Hg4STe3 (space group P3m1)
functional: DFT-LDA
unit cell volume (8 atoms): 250.6 Å³

Ba7Al4Si9 (barium aluminum silicide) (space group Fmm2)
functional: DFT (r2SCAN)
unit cell volume (80 atoms): 2254 Å³

CaBiReO6 (space group P21)
functional: DFT (r2SCAN)
unit cell volume (18 atoms): 274.1 Å³

Li6SiWO8 (space group P-42m)
functional: DFT (PBE)
unit cell volume (Z = 1): 305.8 Å³
volume per atom: 19.11 Å³